DFT results

[EAM (force field)] Ta₂CoCu (P4/mmm) (remark: doubtful: it relaxed to a cell whose proportions differ from the given one's by over 8%): cell volume (4 atoms) = 56.42 Å³, volume per atom = 14.10 Å³
[r²SCAN0] antifluorite K₂O: cell volume = 253.7 Å³, number of formula units Z = 4
[r²SCAN+rVV10] Pd5AlI2 (I4/mmm): cell volume (Z = 2) = 324.0 Å³, volume per atom = 20.25 Å³
[r²SCAN+rVV10] BaYCuTe₃ (Cmcm): cell volume (Z = 4) = 743.3 Å³
[r²SCAN+rVV10] LiZn₂InTe₄ (P222₁): cell volume (Z = 2) = 481.0 Å³
[r2SCAN] MoAgNi2 (Pmm2): cell volume (4 atoms) = 52.96 Å³
[B3LYP] Ba₃MgTa₂O₉ (P-3m1): cell volume (15 atoms) = 211.1 Å³
[PET-MAD-S 1.6 (machine-learned potential)] ordered Ga₀.₅Al₀.₅P (R3m): cell volume (hexagonal axes, 12 atoms) = 244.7 Å³, volume per atom = 20.39 Å³